{"compound": "CoMn5N4", "space_group": "#123", "method": "r²SCAN", "E_form [eV/atom]": -0.49}
{"compound": "GaN6Ta3", "space_group": "#129", "method": "r²SCAN", "E_form [eV/atom]": -0.94}
{"compound": "Al2Cu4Y3", "space_group": "#12", "method": "optPBE-vdW", "E_form [eV/atom]": -0.40}
{"compound": "As4CdGeIn2", "space_group": "#121", "method": "r2SCAN+rVV10", "E_form [eV/atom]": -0.24}
{"compound": "AgCuSb2", "space_group": "#38", "method": "HSE06", "remark": "doubtful: it includes the strain energy of another functional's geometry", "E_form [eV/atom]": 0.11}
{"compound": "C14H10Cl2Cu2N4", "space_group": "#14", "method": "r2SCAN+rVV10", "E_form [eV/atom]": -0.01}
{"compound": "K4U3TiO12", "space_group": "I4/mmm", "method": "r2SCAN+U", "E_form [eV/atom]": -3.03}
{"compound": "ordered Na0.5Li0.5CuCl2", "space_group": "#121", "method": "r²SCAN", "E_form [eV/atom]": -1.28}
{"compound": "Mo2O11P2", "space_group": "#7", "method": "r2SCAN+U", "E_form [eV/atom]": -2.11}
{"compound": "ordered ScSi0.25Ge0.75", "space_group": "#2", "system": "P-1-ordered, unlike-pair fraction 50%", "method": "PET-OMAD-S (machine-learned potential)", "E_form [eV/atom]": -0.91}
{"compound": "Ba5GeN2", "space_group": "#59", "system": "spin-restricted", "method": "r²SCAN", "E_form [eV/atom]": -0.57}
{"compound": "In2Ga2AlAs5", "space_group": "R3m", "method": "AM05", "remark": "doubtful: it includes the strain energy of another functional's geometry", "E_form [eV/atom]": -0.27}